Computed values

Cs2 O4 Si1 Sr1 in P21/m, #11 / DFT (r2SCAN) / volume of the conventional unit cell (16 atoms) 317.1 Å³ / volume per atom 19.82 Å³
Ti2Pd2SiGe in Pmn21 / DFT (r2SCAN) / volume of the conventional unit cell 181.1 Å³ / number of atoms in the cell 12